Calculated properties

Task: estimate the MS0 result for rhombohedral ordered Sn0.5Si0.125Ge0.375 [R3m].
Answer: volume of the conventional unit cell (hexagonal axes) 679.0 Å³, number of atoms in the cell 24 and volume per atom 28.29 Å³

Q: What does PET-OMAD-S (machine-learned potential) give for monoclinic HfTi3O8 [P2]?
A: The unit cell volume is 127.1 Å³ and the number of formula units Z is 1.

Task: estimate the LDA result for Janus SnSSe [P3m1].
Answer: unit cell volume (Z = 1) 69.78 Å³

Q: What does PBE give for orthorhombic YAlGe [Cmcm]?
A: The unit cell volume (12 atoms) is 246.1 Å³.

Task: estimate the PBE result for tetragonal Ta2MnCo4Ir [P4/mmm].
Answer: volume of the conventional unit cell (8 atoms) 102.5 Å³

Task: estimate the r2SCAN result for orthorhombic KYLuF7 [Amm2].
Answer: unit cell volume 329.7 Å³ and number of formula units Z 2

Q: What does r2SCAN+rVV10 give for Ta21Se5S4 [P4]?
A: The unit cell volume (30 atoms) is 534.9 Å³ and the volume per atom is 17.83 Å³.

Q: What does PET-MAD-S 1.6 (machine-learned potential) give for monoclinic YAgTeSe [P2/m]?
A: The unit-cell volume is 215.5 Å³, the number of atoms in the cell is 8 and the volume per atom is 26.94 Å³.

Q: What does CHGNet 0.3.0 (machine-learned potential) give for monoclinic HfWO5 [Pm]?
A: The unit cell volume is 99.28 Å³ and the number of atoms in the cell is 7.

Task: estimate the r2SCAN0 result for triclinic Cd2Mg3ZnS6 [P1].
Answer: unit cell volume 273.6 Å³ and number of formula units Z 1

Task: estimate the r2SCAN result for Cs3IrF6 [C2/m].
Answer: cell volume V (20 atoms) 431.4 Å³

Task: estimate the r2SCAN result for cubic CdGa6GeAs8 [F-43m].
Answer: unit-cell volume 1508 Å³ and number of atoms in the cell 64

Task: estimate the PBEsol result for tetragonal PbZnTe2 [P-4m2].
Answer: unit cell volume 143.2 Å³ and number of atoms in the cell 4

Task: estimate the PET-OMAD-S (machine-learned potential) result for monoclinic ordered Ba0.5Sr0.5Pd2Bi2 [C2/m].
Answer: volume of the unit cell (20 atoms) 513.8 Å³

Task: estimate the PBEsol result for cubic La3ScS4 [Pm-3m].
Answer: unit cell volume (8 atoms) 184.5 Å³

Q: What does r2SCAN give for trigonal InGa4AlN6 [P3m1]?
A: The unit cell volume is 142.5 Å³ and the number of atoms in the cell is 12.

Q: What does PET-MAD-S 1.6 (machine-learned potential) give for TaNbWC3 [Imm2]?
A: The unit cell volume (Z = 2) is 131.2 Å³ and the volume per atom is 10.94 Å³.

Q: What does r2SCAN give for L10 PdZn [P4/mmm]?
A: The volume of the unit cell is 27.98 Å³ and the number of atoms in the cell is 2.

Task: estimate the SevenNet-l3i5 (machine-learned potential) result for ilmenite-type lithium metaarsenate [R-3].
Answer: cell volume (hexagonal axes, 30 atoms) 300.2 Å³

Q: What does PBEsol give for rocksalt quicklime [Fm-3m]?
A: The volume of the unit cell (8 atoms) is 108.9 Å³.

Q: What does WC give for cubic CaAu2In [Fm-3m]?
A: The conventional cell volume (16 atoms) is 332.5 Å³.

Task: estimate the PBEsol result for hexagonal TaCu2Al [P63/mmc].
Answer: cell volume V (8 atoms) 111.6 Å³

Task: estimate the LAK result for Ga2PN [P-4m2].
Answer: unit cell volume 64.19 Å³, number of atoms in the cell 4 and volume per atom 16.05 Å³

Q: What does PBE give for rhombohedral zinc silicon nitride [R3m]?
A: The conventional cell volume (hexagonal axes, 12 atoms) is 129.5 Å³.